| compound | space group | functional | result |
|---|---|---|---|
| Y2Th | No. 166 | r2SCAN | permittivity at 633 nm (ε1) -4.3; permittivity at 633 nm (ε2) 30 |
| Y2Ir4Ga3Ge | No. 115 | r2SCAN | permittivity at 633 nm (ε1) -1.3; permittivity at 633 nm (ε2) 21 |
| SrAlSb | No. 62 | r²SCAN+rVV10 | permittivity at 633 nm (ε1) 15; permittivity at 633 nm (ε2) 19 |
| Y2Pd3Au4 | C2/m | r2SCAN | permittivity at 633 nm (ε1) 1.0; permittivity at 633 nm (ε2) 14 |
| MnFe4B2P | No. 140 | r2SCAN | permittivity at 633 nm (ε2) 20 |
| Sr2Pt3AuGa4 | P-4m2 | r2SCAN | permittivity at 633 nm (ε1) -10; permittivity at 633 nm (ε2) 16 |
| Pd5ZnSi | P4/mmm | r2SCAN | permittivity at 633 nm (ε1) -4.4; permittivity at 633 nm (ε2) 21 |
| beta-AuSe | - | r2SCAN | permittivity at 633 nm (ε1) 12; permittivity at 633 nm (ε2) 6.8 |
| Sc2Ru3Si5 | No. 72 | r2SCAN | permittivity at 633 nm (ε1) 12; permittivity at 633 nm (ε2) 16 |
| ScMgPt2 | No. 225 | r2SCAN | permittivity at 633 nm (ε1) -11; permittivity at 633 nm (ε2) 4.7 |
| Ti3InC | Cmcm | r2SCAN | permittivity at 633 nm (ε1) 4.4; permittivity at 633 nm (ε2) 19 |
| Ba8Pd3Pt | No. 166 | r²SCAN+rVV10 | permittivity at 633 nm (ε1) -0.68; permittivity at 633 nm (ε2) 10 |
| Ti4Fe5Zn | No. 123 | r2SCAN | permittivity at 633 nm (ε1) 4.2; permittivity at 633 nm (ε2) 16 |
| La7C2Bi3 | No. 65 | r²SCAN+rVV10 | permittivity at 633 nm (ε1) 8.0; permittivity at 633 nm (ε2) 12 |
| Ca2MgAu6 | No. 164 | r2SCAN | permittivity at 633 nm (ε1) -13; permittivity at 633 nm (ε2) 12 |
| Sc8Ge3PS4 | No. 166 | r2SCAN | permittivity at 633 nm (ε1) 5.5; permittivity at 633 nm (ε2) 14 |
| Mg6In5Bi | Cmmm | r2SCAN | permittivity at 633 nm (ε1) -23; permittivity at 633 nm (ε2) 21 |
| Mg5Ag2 | No. 72 | r2SCAN | permittivity at 633 nm (ε1) -25; permittivity at 633 nm (ε2) 14 |
| YMg4Ag | No. 189 | r2SCAN | permittivity at 633 nm (ε1) -11; permittivity at 633 nm (ε2) 18 |
| Ca2HgSb | No. 38 | r²SCAN+rVV10 | permittivity at 633 nm (ε1) 15; permittivity at 633 nm (ε2) 14 |
| Ba2RhGa3 | P63/mmc | r2SCAN | permittivity at 633 nm (ε1) -1.7; permittivity at 633 nm (ε2) 13 |
| Y4PdGe8 | No. 25 | r2SCAN | permittivity at 633 nm (ε1) -0.44; permittivity at 633 nm (ε2) 18 |
| TiPt3Al | C2/c | r2SCAN | permittivity at 633 nm (ε1) 3.3; permittivity at 633 nm (ε2) 27 |
| LaScAgIn | No. 216 | r2SCAN | permittivity at 633 nm (ε1) 0.73; permittivity at 633 nm (ε2) 11 |
| SrOs2P2 | I4/mmm | r2SCAN | permittivity at 633 nm (ε1) 3.3; permittivity at 633 nm (ε2) 11 |
| rock-salt ScSe | Fm-3m | r2SCAN | permittivity at 633 nm (ε1) -4.0; permittivity at 633 nm (ε2) 2.6 |
| SrNi6Si4 | P-6m2 | r2SCAN | permittivity at 633 nm (ε1) -0.38; permittivity at 633 nm (ε2) 17 |
| W3Rh5 | No. 65 | r2SCAN | permittivity at 633 nm (ε1) -6.1; permittivity at 633 nm (ε2) 42 |
| CaLa2Pd9 | No. 166 | r2SCAN | permittivity at 633 nm (ε1) -3.5; permittivity at 633 nm (ε2) 21 |
| La6SbAs2P3 | No. 12 | r²SCAN+rVV10 | permittivity at 633 nm (ε1) 7.6; permittivity at 633 nm (ε2) 8.2 |
| TiPd12Sb3 | No. 123 | r2SCAN | permittivity at 633 nm (ε1) -3.8; permittivity at 633 nm (ε2) 35 |
| FeB4 | No. 71 | r2SCAN | permittivity at 633 nm (ε1) 13; permittivity at 633 nm (ε2) 9.9 |